AMSET without the carriers' screening of phonons (r2SCAN's bands fitted to HSE06's, with spin-orbit coupling) run on Cu4TiSe4 in P-43m, temperature: 300, bands: hse06, carriers: electrons, doping: 19 finished: electron mobility at 300 K (AMSET) = 17 cm2/V·s, AMSET electron mobility along the second-best axis at 300 K = 17 cm2/V·s, polar optical phonon (POP) fraction of intrinsic electron scattering at 300 K = 71 %, 1/τ_POP (electrons, pure crystal, 300 K) = 25.9 per ps, AMSET carrier mobility at an n-type doping level of 10¹⁹ cm⁻³ and T = 300 K = 9 cm2/V·s, AMSET n-type conductivity at 300 K for n = 10¹⁹ cm⁻³ = 15 S/cm